formula; space group; case; theory; remark; result
ordered LaRh2Sn0.5Ge1.5; P-4m2; -; r2SCAN meta-GGA; -; Ge 4p partial density of states at the Fermi level per eV per Ge atom 0.38
boron carbide; Cm; rhenium atom occupying a carbon lattice site; r²SCAN, against HSE06's band edges; -; "position of the defect's donor level below E_CBM 2.23 eV; acceptor level above the VBM 1.93 eV; deepest defect level measured from the nearest band edge 1.87 eV"
SnMn2Te4; Pnma; -; r²SCAN+rVV10; -; electronic density of states N(EF) with SO coupling 0.05 per eV per atom
CoMnB2; Pmma; -; r2SCAN meta-GGA; -; formation enthalpy -0.3 eV per atom
AuCd-type PtMo; -; evaluated at temperature T = 300 K; r2SCAN meta-GGA; "metallic, and in good metals electrons carry most of the heat; the lattice part leaves out scattering by electrons, so may be too high"; "electronic thermal conductivity LσT at 300 K (Wiedemann–Franz) 41 W m-1 K-1; lattice thermal conductivity 16 W m-1 K-1; isotope-pure lattice thermal conductivity (LTC) 18 W m-1 K-1; phonon thermal conductivity κph in grains of size 100 nm 11 W m-1 K-1; phononic thermal diffusivity 6.1 mm²/s; volumetric specific heat at constant volume 2.59 MJ/(m³ K); Cv-weighted anharmonic phonon linewidth as % of frequency 0.48"
Ga3RuNi2; P4/mmm; -; r2SCAN meta-GGA; -; formation enthalpy -0.4 eV per atom
K3Os(SO2)(CN)4·H2O; P-1; -; r²SCAN+rVV10; -; "K/G 2.41; longitudinal sound velocity vL 4.01 km s⁻¹; transverse speed of sound 2.07 km s⁻¹; Debye-averaged speed of sound 2.32 km s⁻¹; characteristic Debye temperature Θ 279 K; minimum lattice contribution to the thermal conductivity 0.74 W m-1 K-1"
Bi2GaIn8; Immm; -; r2SCAN meta-GGA; -; "imaginary part of the interband dielectric function at 3 eV 8.5; imaginary part of the interband dielectric function at 5 eV 2.2"
Ru4La7C9; C2/m; -; r2SCAN meta-GGA; -; mean atomic volume 18 A^3/atom
calcium ferrate(VI); I-4; lattice parameters set to CaRuO4 values; r2SCAN meta-GGA; -; lowest zone-center optical phonon frequency (negative if imaginary) 125.7 cm⁻¹
Na3Ce2InS6; C2/m; -; r2SCAN meta-GGA; -; "nearest-neighbour In–S distance 2.68 Å; nearest-neighbour Ce–S distance 2.85 Å; nearest-neighbour Na–S distance 2.89 Å"
PtNi; Cmm2; -; r2SCAN meta-GGA; -; "number of electrons in occupied 3d states per Ni atom 8.7; mean energy of the filled nickel 3d states measured from the Fermi level -2.21 eV; number of electrons in occupied 5d states per Pt atom 9.0; mean energy of the filled platinum 5d states measured from the Fermi level -3.72 eV"
SrSiH6; R-3m; -; r2SCAN meta-GGA; -; mean atomic volume 10 A^3/atom
Al4Mo3B2; C2/m; -; r2SCAN meta-GGA; -; mean atomic volume 13 A^3/atom
SnZn2SiAs4; I-4; -; r2SCAN meta-GGA; -; "vibrational frequency with the highest IR intensity 376 cm⁻¹; maximum IR mode intensity 482 km/mol; total IR intensity 1469 km/mol; wavenumber of the highest-lying longitudinal polar phonon 384 cm⁻¹"
Ga2IrBa; P6_3/mmc; (10-10) surface plane, 3.7 Å thick; vdW-DF-cx; doubtful: it includes the strain energy of another functional's geometry; surface energy 1.2 J m-2
NiVB3; Cmcm; -; r2SCAN meta-GGA; -; bulk modulus 287 GPa
BiScKCsTe4; P2/m; -; GGA-PBEsol; -; bulk modulus 30 GPa
ordered CuGa0.5Al0.5S2; I-4; -; r2SCAN meta-GGA; -; "NLO coefficient d_powder 2.89 pm/V; largest second-harmonic generation d coefficient for all-parallel polarisations 3.94 pm/V; Miller δ 0.016 pm/V"
CuFeHf4; P4/mmm; -; r2SCAN meta-GGA; -; resistivity × MFP, worst axis 41.9 ×10⁻¹⁶ Ω m²
K4AuICl2; P2/m; -; HSE06 hybrid DFT; -; "computed smallest valence-to-conduction band separation at the same k-point 3.64 eV; computed Eg (with SOC) 3.56 eV; computed minimum direct band gap with spin-orbit coupling 3.56 eV"
CrNaRb2O4; P2_1; -; r²SCAN+U shifted to the HSE06 gap; -; "computed absorption onset energy minus bandgap 0.08 eV; absorption threshold for vertical transitions at α = 10 μm⁻¹ 2.55 eV; absorption coefficient at 589 nm from direct transitions 0.00 per μm; ideal solar cell efficiency η (thickness L = 0.5 μm, direct absorption) 4.2 %"
Sc2SnSb; R-3m; on the lattice of Sc2SnAs; r2SCAN meta-GGA; -; lowest zone-center optical phonon frequency (negative if imaginary) 121.9 cm⁻¹
Ir3NiGe4; Pm; -; r2SCAN meta-GGA; -; "reflectivity at 450 nm 45 %; reflectivity at 550 nm 46 %; reflectivity at 633 nm 46 %; reflectivity at 650 nm 47 %"
PtIr3; I4/mmm; -; optB86b-vdW; -; electronic density of states near the Fermi level (within about 0.4 eV) 1.133 states/eV per atom
ZnCuSc; Amm2; -; r2SCAN meta-GGA; -; "imaginary part of the interband dielectric function at 0.5 eV 89; imaginary part of the interband dielectric function at 0.75 eV 60; imaginary part of the interband dielectric function at 1 eV 42; imaginary part of the interband dielectric function at 1.25 eV 30; imaginary part of the interband dielectric function at 1.5 eV 24; imaginary part of the interband dielectric function at 2 eV 13"
Au5Cu4Pt4; I4/m; -; r2SCAN meta-GGA; -; N(EF) 0.38 per eV per atom
Rh5Zr4Mg; P4/mmm; -; r2SCAN meta-GGA; -; "EFG Vzz (Mg) -0.10 ×10²¹ V/m²; quadrupole asymmetry parameter for magnesium 0.00; magnitude of the Mg quadrupole coupling constant 0.463 MHz; max. NQR freq. (Mg) 0.139 MHz"
ordered CaSe0.2S0.8; C2/m; nitrogen atom occupying a selenium lattice site; r²SCAN with HSE06 band edges; -; "donor level (0/1+) above Ev 0.37 eV; donor level (0/1+) below Ec 2.87 eV; acceptor level (1−/0) above Ev 1.22 eV; acceptor level (1−/0) below Ec 2.01 eV"
GeSi2O6; C2; -; HSE06 hybrid DFT; -; mean atomic volume 13 A^3/atom
Zr5Sb3O; P6_3/mcm; 121Sb Mössbauer effect; r2SCAN meta-GGA; -; "Sb isomer shift relative to InSb 1.98 mm/s; Sb quadrupole interaction eQV_zz 6.35 mm/s; EFG Vzz (Sb) 14.5 ×10²¹ V/m²; quadrupole asymmetry parameter for antimony 0.99"
Au2Pd3Ba8; Cmmm; -; r2SCAN meta-GGA; -; "lightness (L*) 68; redness (a*) 4; b* 13; C* 14"